{"formula": "O2RuF5", "sg": "Immm", "xc": "r2SCAN+rVV10", "energy of formation [eV/atom]": -1.41}
{"formula": "AuInSnSe3", "sg": "Cmcm", "xc": "HSE06 + spin-orbit coupling", "undoped carriers of each sign (300 K) [per cm³]": 8.7e+13, "undoped carriers of each sign (600 K) [per cm³]": 1.2e+17, "undoped carriers of each sign (900 K) [per cm³]": 1.8e+18}
{"formula": "Rb2Pb(CO3)2", "sg": "R-3m", "xc": "DFT-r2SCAN", "hole mass (in the ab plane) [m_e]": 1.9, "hole mass (along c) [m_e]": 24}
{"formula": "Bi3In4S10", "sg": "P-1", "xc": "DFT-r2SCAN", "energy of formation [eV/atom]": -0.61}
{"formula": "AgPbBiF6 (silver lead bismuth fluoride)", "sg": "P-31c", "xc": "DFT-r2SCAN", "energy of formation [eV/atom]": -2.19}
{"formula": "SrLa4Au5 intermetallic", "sg": "P4/mmm", "xc": "DFT-r2SCAN", "states at Fermi level with spin-orbit coupling [per eV per atom]": 0.70}
{"formula": "HgAu2GeS2Te2", "sg": "C2", "xc": "optPBE-vdW", "energy of formation [eV/atom]": -0.13}
{"formula": "SrIrCoB2", "sg": "I-4m2", "xc": "DFT-PBEsol", "lowest optical phonon at the zone centre (negative if imaginary) [cm⁻¹]": 105.6}
{"formula": "AgCo2F6 (silver cobalt fluoride)", "sg": "P-1", "xc": "r2SCAN+U shifted to the HSE06 gap", "calculated onset above band gap [eV]": 0.07, "onset of direct absorption at 10 per μm [eV]": 0.85, "direct absorption at 589 nm [per μm]": 19, "efficiency of an ideal solar cell 0.5 μm thick by direct absorption [%]": 23.6}
{"formula": "Ba3AlO (barium aluminum oxide)", "sg": "Pm-3m", "xc": "r2SCAN+rVV10", "colour CIELAB (L*)": 69, "colour CIELAB (a*)": -1, "colour CIELAB (b*)": 3, "colour CIELAB (C*)": 3}
{"formula": "YSc4InN6 (yttrium scandium indium nitride)", "sg": "Pm", "case": "substitutional Pb impurity at the Sc site (site 2 of 4), 1 out of 16", "xc": "PET-OMat-S (machine-learned potential)", "substitution energy [eV]": 6.48}
{"formula": "La2MgTiO6", "sg": "P21/c", "case": "(10-1) surface, ending in O over O and O, from the bulk band edges", "xc": "DFT-HSE06", "surface electron affinity [eV]": 2.07}